Computed values

With r²SCAN, we obtain for Sr2PdP3 [P21/c, #14] a volume of 22.6 Å3/atom.